Computed values

With r2SCAN, we obtain for Sr2LaO3 (space group I4/mmm) a unit-cell volume (12 atoms) of 204.8 Å³ and a volume per atom of 17.07 Å³.
Calculations on MoAlN2 (space group P4/mmm) with PET-OMAD-S (machine-learned potential) yield a unit-cell volume of 37.28 Å³ and a number of formula units Z of 1.
With r2SCAN, we obtain for ScMo5 (space group C2/m) a unit-cell volume of 194.9 Å³, a number of atoms in the cell of 12 and a volume per atom of 16.24 Å³.
With r2SCAN, we obtain for Ta6W5Ru (space group Immm) a unit-cell volume of 398.5 Å³, a number of formula units Z of 2 and a volume per atom of 16.60 Å³.